Simulation summary

Formula, Space group, Theory, Result
Ba2AgAlS4, P-1, r²SCAN+rVV10, unit cell volume 405.9 Å³; number of formula units Z 2
CoNi₃Si₈, #221, PBE, unit cell volume (Z = 1) 157.6 Å³
AlB₃N₄, #215, AM05+SOC, unit cell volume 55.65 Å³; number of atoms in the cell 8
MgCdTe2, R3m, PET-OMAD-S (machine-learned potential), "unit cell volume (hexagonal axes, 12 atoms) 405.3 Å³"
HfSiSe, P4/nmm, PET-OMAD-S (machine-learned potential), unit cell volume 105.6 Å³; number of atoms in the cell 6
NASICON-type RbTi₂(PO₄)₃, -, vdW-DF2, "unit cell volume (hexagonal axes, Z = 6) 1499 Å³"
KTi₆Nb₃Pb₃Sn₂, #107, r²SCAN+rVV10, unit cell volume (30 atoms) 669.3 Å³
BaSrMg₂In₆, #21, r2SCAN, unit cell volume 574.7 Å³; number of formula units Z 2